Simulation summary

formula, space group, system, functional, remark, surface energy σ [J m⁻²]
(1 0 1)-oriented Ga5AgMg4 surface, P4/mmm, 6.0 Å thick layer, BEEF-vdW, doubtful: it includes the strain energy of another functional's geometry, 0.67
(10-14)-oriented hR24-WB3 surface, -, -, DFT-PBEsol, -, 3.59
(1 0 -1)-oriented YP3O9 surface, P21/m, terminated by 2 O over 2 O, DFT (r2SCAN), -, 0.94
(1 0 0)-oriented HgAg2GeS4 surface, Pc, -, r2SCAN+rVV10, -, 0.48